TiIrCoCu (space group F-43m) was studied in LDA, where its cell volume equals 197.7 Å³, its number of formula units Z equals 4 and its volume per atom equals 12.35 Å³.
InAlN2 (space group Pmn21) was studied in LDA, where its unit-cell volume (8 atoms) equals 99.89 Å³.
Rh<sub>3</sub>Ge<sub>2</sub> (space group Cmcm) was studied in r2SCAN, where its cell volume equals 292.0 Å³ and its number of atoms in the cell equals 20.
MnF<sub>3</sub> (space group P2<sub>1</sub>/c) was studied in r²SCAN+U, where its cell volume V equals 200.8 Å³ and its number of atoms in the cell equals 16.
Within SevenNet-0 (machine-learned potential), pyrite-type PdSe<sub>2</sub> is found to have a unit cell volume of 243.2 Å³, a number of formula units Z of 4 and a volume per atom of 20.26 Å³.
ZnTe (space group Pmmn) was studied in BEEF-vdW, where its cell volume (12 atoms) equals 392.6 Å³.
HfNb2CN2 (space group Immm) was studied in PBEsol, where its unit cell volume (12 atoms) equals 132.3 Å³.
Li<sub>2</sub>ZrN<sub>2</sub> (space group P-3m1) was studied in PBEsol, where its volume of the unit cell (Z = 1) equals 49.83 Å³.
Within PBEsol, CaLiGe (space group P6<sub>3</sub>/mmc) is found to have a volume of the conventional unit cell of 125.8 Å³ and a number of formula units Z of 2.
SrZrSb (space group I4/mmm) was studied in PBEsol, where its unit cell volume (Z = 4) equals 342.1 Å³.
CuAl (space group Pmma) was studied in LDA, where its conventional cell volume (Z = 2) equals 50.27 Å³.
Within optB86b-vdW, ilmenite-type ZnSnO<sub>3</sub> is found to have a cell volume V (hexagonal axes) of 347.7 Å³ and a number of formula units Z of 6.
gamma-Mg<sub>2</sub>GeO<sub>4</sub> was studied in PBEsol, where its cell volume equals 563.7 Å³, its number of atoms in the cell equals 56 and its volume per atom equals 10.07 Å³.
Within SevenNet-l3i5 (machine-learned potential), NbCoMo<sub>4</sub> (space group Cmmm) is found to have a volume of the unit cell (12 atoms) of 187.6 Å³.
Within PBEsol, HfTiSi2 (space group Pmn21) is found to have a unit-cell volume of 124.8 Å³, a number of formula units Z of 2 and a volume per atom of 15.61 Å³.
Hf<sub>2</sub>RuPd (space group Fm-3m) was studied in r²SCAN-L, where its unit-cell volume (16 atoms) equals 281.6 Å³.
Mn2Fe3Co7 (space group Fmmm) was studied in PBEsol (remark: doubtful), where its unit cell volume (Z = 4) equals 497.4 Å³.
SrCaSb (space group I4/mmm) was studied in vdW-DF2, where its conventional cell volume equals 435.5 Å³ and its number of formula units Z equals 4.
Within SevenNet-l3i5 (machine-learned potential), VTaC<sub>2</sub> (space group P4/mmm) is found to have a unit cell volume (Z = 1) of 41.55 Å³.
Within HSE06, Tl2MnCl5Br (space group I4mm) is found to have a unit cell volume of 505.1 Å³ and a number of atoms in the cell of 18.
WMo<sub>3</sub>S<sub>8</sub> (space group Cm) was studied in r²SCAN+D3(BJ)-ATM, where its unit-cell volume equals 435.4 Å³, its number of formula units Z equals 2 and its volume per atom equals 18.14 Å³.
Ti (space group Fm-3m) was studied in PBEsol, where its unit cell volume equals 66.37 Å³, its number of atoms in the cell equals 4 and its volume per atom equals 16.59 Å³.
PtHf2S5 (space group C2/m) was studied in r²SCAN+rVV10, where its unit cell volume equals 691.5 Å³, its number of atoms in the cell equals 32 and its volume per atom equals 21.61 Å³.
Within LDA, Zn₃CdTeSSe₂ (space group Amm2) is found to have a unit cell volume (16 atoms) of 377.4 Å³.